| Crystal | Space group | Theory | Remark | Result |
|---|---|---|---|---|
| Gd3NbO7(010) (Cmcm) contacted by TiAl3(001) (I4/mmm) | - | r2SCAN+rVV10 with HSE06 band edges | this method failed a lab check: a barrier's change between two metals on one substrate; 4f levels left out | electron barrier 1.33 eV; hole barrier 2.93 eV |
| ordered W0.5Mo0.5Rh2 | #12 | r²SCAN | - | permittivity at 633 nm (ε1) -3.1; permittivity at 633 nm (ε2) 44 |